DFT results

With r²SCAN, we obtain for ordered ZnSe0.75S0.25 (R3m) an electron mass (in the ab plane) of 0.16 m_e and an electron mass (along c) of 0.16 m_e.
With r²SCAN, we obtain for intermetallic Ti4Ni2Ga5 (P2/m) a resistivity times mean free path along worst axis of 48.7 ×10⁻¹⁶ Ω m².
With HSE, we obtain for AgCl2F2 (P4/mbm) a calculated band gap of 2.0 eV.
With HISS, we obtain for intermetallic TiRh2 (Cmmm) (under biaxial strain of +1% in the (001) plane) a lowest optical phonon at the zone centre (negative if imaginary) of 99.05 cm⁻¹.